Computed values

We ran LDA on CdZnS2 (space group P3m1) and found that its unit cell volume is 84.09 Å³ and its number of formula units Z is 1.

When MgGa2Bi2Se (space group P63/mmc) is calculated with rev-vdW-DF2, the cell volume is 362.6 Å³ and the number of atoms in the cell is 12.